DFT results

| crystal | symmetry | method | remark | result |
|---|---|---|---|---|
| Co3NiGa4 | #123 | DFT (r2SCAN) | - | magnetic moment per formula unit 0.00 μB |
| MgBeSi2P4 | I-4 | r²SCAN+rVV10 | - | total spin moment 0.00 μB/formula unit |
| LuHfIr2 | #123 | DFT (r2SCAN) | - | total moment μ_tot 0.00 μB per formula unit |
| WVS4 | #164 | PBE+D3(BJ) | another spin order may be lower | magnetic moment per formula unit 0.79 μB |
| CoNiCu | #156 | DFT (LDA) | other calculations of this phase find no net moment | magnetic moment 2.12 μB per formula unit |
| RuMn | #123 | MVS | - | magnetic moment 0.00 μB/formula unit |
| ThMn4As4 | #10 | DFT (r2SCAN) | - | net magnetic moment 0.00 μB/formula unit |
| Sr5NiSn3O12 | #157 | PBE+U | another spin order may be lower | total magnetic moment per formula unit 2.00 μB |
| YRhGa | #62 | DFT (PBE) | - | net moment 0.00 μB/formula unit |
| Na2CdTe2 | #115 | HSEsol | - | total spin moment 0.00 μB per formula unit |
| molybdenum trisulphide | #5 | r²SCAN+rVV10 | - | total magnetic moment 0.00 μB per formula unit |
| alpha-GaO(OH) | Pnma | DFT (r2SCAN) | - | total spin moment 0.00 μB per formula unit |
| SrO3 | Aea2 | DFT (r2SCAN) | - | net magnetic moment 0.00 μB per formula unit |
| Fe5Co3Ni2 | P4/mmm | DFT (PBEsol) | - | total moment μ_tot 20.05 μB per formula unit |
| Li4Co3Sn5O16 | #8 | PBE+U | another spin order may be lower | magnetic moment 3.00 μB per formula unit |
| CuMnSbS4 | Imma | DFT (r2SCAN) | - | magnetic moment 3.94 μB per formula unit |
| SrBi4Te7 | P-3m1 | HSE06+D3 | - | net moment per formula unit 0.00 μB |
| HfZn3 | #221 | DFT (r2SCAN) | - | net magnetic moment 0.00 μB/formula unit |
| Mn3SO8 | #3 | hybrid DFT (HSE06) | not the ground state | total magnetic moment 11.00 μB per formula unit |
| ScBeCH | #187 | r²SCAN+rVV10 | - | net magnetic moment 0.00 μB per formula unit |
| V2TaNbO8 | #21 | DFT (PBEsol) | another spin order may be lower | total magnetic moment 3.76 μB per formula unit |
| In3Mn2CoO9 | #36 | DFT (r2SCAN) | - | net magnetic moment 0.00 μB per formula unit |
| Hg2P2Se6 | #15 | HSE06+D3 | - | total spin moment 0.00 μB per formula unit |
| Y2Cu2O5 | #59 | r²SCAN+U | - | magnetic moment per formula unit 0.00 μB |
| Na4CO4 | #15 | DFT (r2SCAN) | - | total magnetic moment 0.00 μB/formula unit |
| RbLiRhF6 | #149 | PBEsol+SOC | - | net magnetic moment 0.63 μB/formula unit |
| CdPb3 | #221 | DFT (PBEsol) | - | total spin moment 0.00 μB/formula unit |
| NbNi4Rh | #8 | DFT (r2SCAN) | the magnetic order is undecided | total magnetic moment per formula unit 1.4 μB |
| KAgThCl6 | #174 | r²SCAN+rVV10 | - | net magnetic moment 0.00 μB/formula unit |
| CoNi | #187 | DFT (r2SCAN) | - | magnetic moment per formula unit 2.54 μB |
| Ca2NiSbO6 | #2 | r²SCAN+U | the magnetic order is undecided | net magnetic moment 1.0 μB/formula unit |
| CrMnS2 | #123 | DFT (LDA) | another spin order may be lower | magnetic moment per formula unit 6.72 μB |